DFT results

- RhGa₃Zn₂O₈ (space group R3̄m), temperature: 300, bands: hse06, carriers: electrons, doping: 19: AMSET (r2SCAN's bands fitted to HSE06's, with spin-orbit coupling) S (AMSET, ne = 10¹⁹ cm⁻³, T = 300 K) -134 uV/K, (S²σ)_max (n-type, T = 300 K, AMSET) 4.0 μW/(cm K²), peak n-type thermoelectric power factor S²σ at room temperature along the most favorable axis, from AMSET 4.0 μW/(cm K²), n-type power factor anisotropy at room temperature (AMSET, best-axis peak over worst-axis value at the same doping) 1.0, zT_max (n-type, 300 K, assumed κ_lat) 0.10